Q: What does HSE06 with spin-orbit coupling give for Sn₂Zn₂SbAs₃ (space group C2, monoclinic)?
A: The excess of the least direct gap over the band gap by HSE06 with spin-orbit coupling is 0.00 eV and the narrowing of HSE06's band gap by spin-orbit coupling is 0.12 eV.